formula	space group	method	remark	result
ordered SrS0.5Te0.5	P4/nmm	DFT (r2SCAN)	-	density 3.776 g/cm³; mean distance to the nearest neighbour 2.942 Å; lattice constant a 5.291 Å; lattice constant c 10.52 Å; mean distance from the S site to its 5 nearest neighbours 2.836 Å
Ba2Pd4Ge3Sb	P-4m2	DFT (r2SCAN)	-	density 7.86 g/cm³
amorphous tantalum tellurium oxide (Ta0.31Te0.69O2.155)	-	r²SCAN+rVV10	a learned potential made the glass	density 6.16 g/cm³
Al2BaSi2	Cmcm	DFT (r2SCAN)	-	density 3.43 g/cm³; energy above competing phases 64 meV/atom; cohesive energy 4.02 eV/atom; states at Fermi level 0.15 per eV per atom
Hf3Eu3Sb4	Pmma	DFT (r2SCAN)	-	density 7.71 g/cm³; energy above competing phases 264 meV/atom; cohesive energy 4.26 eV/atom; states at Fermi level 0.55 per eV per atom
Ag5Co2La4	P2/m	DFT (r2SCAN)	-	density 7.64 g/cm³
GaC	C2	r²SCAN+rVV10	-	density 4.91 g/cm³; energy above competing phases 29 meV/atom; cohesive energy 5.34 eV/atom; states at Fermi level 0.11 per eV per atom
BaTeS2O8	C2/m	DFT (r2SCAN)	-	density 4.29 g/cm³